First-principles data

compound; space group; method; width of hyperbolic range [eV]; mean interband ε2 from 800 to 2500 nm
tetragonal ordered BaIn2.5Ga1.5; P-4m2; r²SCAN; 0.00; 34
tetragonal Co2ZrB2; I4/mmm; r²SCAN; 0.00; 17
Y2IrPdAl4; Amm2; r²SCAN; 0.00; 28
SrCaZn; P4/nmm; r²SCAN; 0.00; 25
orthorhombic PtLa5Ge2; Pbam; r²SCAN; 0.00; 35
tetragonal In7Pt2Sc; I4/mmm; r²SCAN; 0.00; 52
orthorhombic GaRh2; Pnma; r²SCAN; 0.00; 56
orthorhombic In3Au2Mg8; Cmmm; r²SCAN; 0.00; 48
tetragonal Pt2Mo; I4/mmm; r²SCAN; 0.00; 62
tetragonal HfLa4N5; I4; r²SCAN; 0.00; 2.8
Mg5Ni3; C2/c; r²SCAN; 0.00; 46
monoclinic Bi2AuPd2; C2/m; r²SCAN; 0.00; 46
orthorhombic Ga8Au2Pt3; Cmmm; r²SCAN; 0.00; 49
Mg3Ag4Zn2In2; P-3m1; r²SCAN; 0.00; 41
RhGeTe4; C2/m; r2SCAN+rVV10; 0.00; 38
monoclinic Ga4Pt2Ca3; C2/m; r²SCAN; 0.00; 29